Calculated properties

When rhombohedral GeSi8C in R3m is calculated with HSE12s, the unit cell volume (hexagonal axes) is 548.8 Å³, the number of formula units Z is 3 and the volume per atom is 18.29 Å³.
We ran r²SCAN+rVV10 on monoclinic Cs3Ce2BiSe6 in C2/m and found that its cell volume is 827.8 Å³ and its number of atoms in the cell is 24.
When monoclinic Pb2SnSTe2 in Cm is calculated with HSE06 hybrid DFT, the conventional cell volume (Z = 2) is 378.6 Å³.
When Na2LaYTe4 in P2/m is calculated with HSE06 hybrid DFT, the unit cell volume is 265.5 Å³ and the number of atoms in the cell is 8.
When pyrite-type palladium diarsenide is calculated with r2SCAN meta-GGA, the cell volume V (12 atoms) is 219.2 Å³.
We ran rVV10 on monoclinic TaIn2F8 in C2/m and found that its unit cell volume is 360.8 Å³ and its number of formula units Z is 2.
We ran r2SCAN meta-GGA on rhombohedral Ca3Ni8Ga in R3m and found that its cell volume (hexagonal axes) is 510.8 Å³ and its number of formula units Z is 3.
We ran r2SCAN meta-GGA on tetragonal CaAg2O4 in I41/a and found that its unit cell volume (Z = 4) is 354.8 Å³ and its volume per atom is 12.67 Å³.